Q: What does DFT-r2SCAN give for the La-Mg-Pd compound LaMg3Pd2 [#191]?
A: The highest zone-centre vibrational wavenumber excluding the longitudinal-optical (LO) shift is 384 1/cm, the wavenumber of the softest optical phonon is 68 1/cm and the frequency of La vibrating in phase with its periodic images is 79 1/cm.

Q: What does r²SCAN+rVV10 give for SeO2 [P212121]?
A: The highest zone-centre vibrational wavenumber excluding the longitudinal-optical (LO) shift is 957 1/cm, the Raman shift of the strongest line from 700 to 1400 cm⁻¹ is 899 1/cm, the Raman efficiency of the most intense line between 700 and 1400 cm⁻¹ is 919.7 10⁻⁹ per cm and steradian, the peak area of the strongest Raman mode in the 700–1400 cm⁻¹ region normalized to the area of the entire spectrum is 28 % and the combined scattering efficiency of all Raman peaks from 700 to 1400 cm⁻¹ (longitudinal optical phonons omitted) is 982.5 10⁻⁹ per cm and steradian.